Cs2P4O11 (C2, no. 5) | DFT-r2SCAN | volume of the conventional unit cell: 646.3 Å³ | number of formula units Z: 2
SnIr2SrSb (P4/nmm, no. 129) | DFT-PBEsol | cell volume (10 atoms): 215.4 Å³ | volume per atom: 21.54 Å³
SnVCo2 (Fm-3m, no. 225) | DFT-PBEsol | unit cell volume: 209.1 Å³ | number of atoms in the cell: 16
Nb3O2Br2F9 (P-1, no. 2) | rev-vdW-DF2 | conventional cell volume: 567.4 Å³ | number of atoms in the cell: 32
Cu3SbP4O16 (Pm, no. 6) | DFT-r2SCAN | unit cell volume (Z = 1): 271.2 Å³
SnMgSr (F-43m, no. 216) | DFT-r2SCAN | volume of the unit cell (Z = 4): 404.5 Å³
Ag8Pd (I4/mmm, no. 139) | WC | unit cell volume (Z = 2): 298.6 Å³ | volume per atom: 16.59 Å³
Te-I | r2SCAN+D4 | volume of the unit cell (3 atoms): 103.8 Å³ | volume per atom: 34.59 Å³
FeMnP2O8 (Pmc21, no. 26) | PBE+U | unit-cell volume (24 atoms): 287.3 Å³
Al2ZnHf (P4/mmm, no. 123) | DFT-HSE06 | unit cell volume: 66.34 Å³ | number of atoms in the cell: 4
SnAgLa3S7 (P63, no. 173) | r2SCAN+rVV10 | cell volume V: 566.4 Å³ | number of formula units Z: 2 | volume per atom: 23.60 Å³
NiCoO3 (R3) | DFT-HSE06 | unit-cell volume (hexagonal axes, 30 atoms): 259.8 Å³